First-principles data

r2SCAN predicts that Ac3I2O10 (I4/mmm) has a mean Ac Bader volume of 20.9 Å^3, a mean I Bader volume of 12.6 Å^3 and a mean O Bader volume of 14.1 Å^3.

r2SCAN+U gives GaCrAsO6 (P4_2nm, No. 102) a mean Ga Bader volume of 6.7 Å^3, a mean Cr Bader volume of 6.8 Å^3, a mean As Bader volume of 5.9 Å^3 and a mean O Bader volume of 11.0 Å^3.

r2SCAN predicts that intermetallic Zn3GaAl (P6_3mc, No. 186) has a mean Zn Bader volume of 15.4 Å^3, a mean Ga Bader volume of 16.5 Å^3 and a mean Al Bader volume of 13.9 Å^3.

r2SCAN+rVV10 gives KGdGeS4 (P21) a mean K Bader volume of 21.6 Å^3, a mean Gd Bader volume of 16.8 Å^3, a mean Ge Bader volume of 12.1 Å^3 and a mean S Bader volume of 31.3 Å^3.